Computed values

## (001)-oriented Ba12V4O19 surface (No. 12), Ba-terminated, with Ba2O beneath
r2SCAN results
vacuum work function: 2.55 eV

## Sc5O6 (C2/m)
r2SCAN results
Drude plasma frequency calculated with r2SCAN: 4.59 eV
300 K resistivity of 8-nm-wide square nanowires calculated with the r²SCAN functional: 40.7 μΩ-cm
phonon-limited resistivity at 77 K from the Ziman formula (r2SCAN): 1.78 μΩ-cm
Drude mean free time of electrons at room temperature from the r2SCAN functional: 7.2 fs
phonon-limited temperature coefficient of resistivity α (r2SCAN, 300 K): 0.444 % per K
ratio of the largest to the smallest principal resistivity calculated with r2SCAN: 1.48

## ScPt5Al (P4/mmm)
r2SCAN results
Drude plasma frequency: 4.82 eV
RMS Fermi velocity: 4.94 ×10⁵ m/s
resistivity–mean free path product (ρλ): 12.0 ×10⁻¹⁶ Ω m²
lowest free-carrier plasma energy: 3.99 eV
maximum Drude plasma frequency: 5.19 eV
ρλ product along the best axis: 11.2 ×10⁻¹⁶ Ω m²

## Ca2AlSbO6 (No. 14)
r2SCAN results
electron DOS effective mass: 0.53 m0
conduction-band effective DOS at room temperature: 9.6e+18 per cm³
energy offset of the second conduction band from the first: 1.60 eV
hole eff. mass: 2.4 m0
hole density-of-states effective mass: 4.4 m0
effective valence band density of states (300 K): 2.3e+20 per cm³

## kroehnkite Na2Cu(SO4)2·2H2O
r2SCAN results
effective mass of electrons: 38.00 m0

## ZnMn3O7 (No. 148)
r2SCAN+U+rVV10 results
net magnetization: 0.91 T

## Cu2Al2Se3S (C2)
r2SCAN results
centroid of the Cu-projected phonon DOS: 115 cm-1
centroid of the Al-projected phonon DOS: 314 cm-1
centroid of the Se-projected phonon DOS: 163 cm-1
centroid of the S-projected phonon DOS: 277 cm-1

## (001)-oriented Ca2Pt7HgP3 surface (No. 119)
r2SCAN results
surface energy per unit area: 1.08 J m⁻²

## InSn (P4/mmm), -1% uniaxial strain along [100]
PBEsol results
remark: doubtful: the k-mesh, or the interpolation on it, may be too coarse; without LO-TO splitting
highest optical phonon frequency at Γ: 97 cm-1

## K2Al2O3F2 (No. 12)
r2SCAN results
remark: has imaginary modes
frequency of the most unstable phonon mode: -32 cm-1
largest phonon frequency in the Brillouin zone: 1022 cm-1
highest longitudinal-optic mode frequency at the Brillouin zone centre: 1022 cm-1

## TlHP2O7 (No. 14), electrons in the conduction band
HSE06 + spin-orbit coupling results
thermoelectric power (TEP) at 900 K with doping of 1e+18 per cubic centimetre: -561 uV/K
thermoelectric power (TEP) at 900 K with doping of 1e+19 per cubic centimetre: -364 uV/K
thermoelectric power (TEP) at 900 K with doping of 1e+20 per cubic centimetre: -179 uV/K

## InGaAs2O8 (P-1)
PBEsol results
speed of sound (shear waves, polycrystal): 4.078 km/s
Debye temperature derived from elastic moduli: 622.4 K